Calculated properties

With r2SCAN+rVV10 with HSE06 band edges, we obtain for the Nb(110)/NaCl(001) (rock salt structure) interface an electron barrier of 1.97 eV. With DFT (r2SCAN), we obtain for TiCoBi (F-43m, No. 216) (remark: signs depend on the cell's orientation) a second-harmonic coefficient (d14) of -17.0 pm/V.